DFT results

MgGe₂I₆ (space group C2/m), two-dimensional (2D) nanosheet, 1 layer by rSCAN => surface EA 3.40 eV
Nd₃TaO₇ (space group C222₁), at 300 K by r2SCAN => 50% thermal conductivity accumulation frequency at 100 nm grain size 66 cm^-1, 90% thermal conductivity accumulation frequency at 100 nm grain size 206 cm^-1